First-principles data

DFT (r2SCAN) gives Sc8In (space group I4/mmm) a ΔEf of -0.1 eV per atom.
DFT (PBEsol) gives Nb3B4 (space group Immm) (under biaxial strain of -0.8% in the (100) plane) a calculated E_gap of 0.0 eV. When unstrained Nb3B4 (Immm) is measured, the band gap is 0 eV (metallic, no gap).
r2SCAN+U predicts that CoSc2IrO8 (space group Cmmm) (remark: may be too low, without LO-TO splitting) has a high-frequency edge of the phonon DOS of 815 cm⁻¹.
r2SCAN+D3(BJ)-ATM predicts that a nanosheet of Hf2Zr3Se10 (space group C2/m) (1-layer) has an energy of cleavage of 0.3 J m-2.